Calculated properties

CrSi2-type WAl2 / DFT (r2SCAN) / plasma frequency: 2.69 eV / rms Fermi velocity: 2.40 ×10⁵ m/s / resistivity times mean free path: 18.4 ×10⁻¹⁶ Ω m² / lowest plasma frequency: 2.61 eV / highest plasma frequency: 2.73 eV / resistivity times mean free path along best axis: 16.8 ×10⁻¹⁶ Ω m²
C12H12Br2MnN4O2 (C2/c) / r2SCAN+rVV10 / nearest neighbours (O–H): 0.99 Å / nearest neighbours (C–H): 1.08 Å / nearest neighbours (C–N): 1.28 Å / nearest neighbours (Mn–N): 2.27 Å / nearest neighbours (H–Br): 2.35 Å
YMoF6 (R-3) / r2SCAN+U / field gradient Vzz (F): 8.47 ×10²¹ V/m² / field gradient's asymmetry (F): 0.05
MoZn (I4/mmm) / DFT (r2SCAN) / calculated band gap: 0.00 eV
Cu5Zn2Ga2 (C2/m) / DFT (r2SCAN) / formation energy: -0.07 eV per atom
K2SiP2 (Ibam) / r2SCAN and r2SCAN+rVV10 / electronic permittivity: 5.03 / ionic permittivity: 3.72 / refractive index: 2.24 / birefringence: 0.481 / reflectance below the gap: 0.147 / electronic polarisability: 18.2 Å³ per formula unit
NaBi2IrO6 (P2_1/c) / DFT (r2SCAN) / volume: 13.6 Å³ per atom
Fr2MoAgCl6 (Fm-3m), on the lattice of Fr2MoAgBr6 / r2SCANh / calculated band gap: 2.32 eV
GeBr2 (P63mc) / DSH / calculated band gap: 3.34 eV
glassy silicon boron zinc sodium oxide (Si0.39B0.26Zn0.23Na0.12O1.46) / r2SCAN with HSE06's shift (remark: a learned potential made the glass) / calculated Tauc gap: 5.025 eV / refractive index at 633 nm: 1.544
La2Ru2CP2 (C2/m) / DFT (r2SCAN) / interband ε2 (0.5 eV): 26 / interband ε2 (0.75 eV): 24 / interband ε2 (1 eV): 24 / interband ε2 (1.25 eV): 25 / interband ε2 (1.5 eV): 23 / interband ε2 (2 eV): 18
K2NbCl6 (P4/mnc), I-on-Cl substitution (1-fold site), substituted fraction x = 1/24 / rMS-RPBEl (remark: doubtful: it includes the strain energy of another functional's geometry) / substitution energy: 0.99 eV